Calculations on SrCaPb2O6 (I-42m) with vdW-DF-cx yield a unit cell volume of 295.4 Å³ and a number of formula units Z of 2.
With r2SCAN, we obtain for Li2NiSc2S5 (R-3m) a unit cell volume (hexagonal axes, Z = 3) of 516.6 Å³.
With MACE-MPA-0 (machine-learned potential), we obtain for MnPt9Au2 (P4/mmm) a unit cell volume of 189.6 Å³ and a number of atoms in the cell of 12.
Calculations on hexagonal ZnTe (P6₃mc) with PBEsol yield a unit cell volume of 221.9 Å³, a number of atoms in the cell of 8 and a volume per atom of 27.73 Å³.
With r²SCAN+SOC, we obtain for monoclinic ZrSiO₄ (C2) a unit cell volume of 391.3 Å³, a number of atoms in the cell of 24 and a volume per atom of 16.30 Å³.
With GFN1-xTB (tight binding), we obtain for hexagonal SiC₇ (P6̄m2) a unit cell volume (Z = 1) of 81.78 Å³.
Calculations on rocksalt NaBr (Fm3̄m) with PET-OMAD-S+D3(BJ) (machine-learned potential) yield a unit cell volume of 196.1 Å³ and a number of atoms in the cell of 8.
Calculations on TiIrF5 (R-3) with r²SCAN+U yield a unit cell volume (hexagonal axes, Z = 27) of 2795 Å³ and a volume per atom of 14.79 Å³.